DFT results

| Formula | Space group | Functional | per-atom electron population of the occupied O(2p) states | Mean energy of the filled oxygen 2p states measured from the valence band edge [eV] |
|---|---|---|---|---|
| Mn2Sn3O8 | C2/m, monoclinic | r2SCAN+U | 5.1 | -3.69 |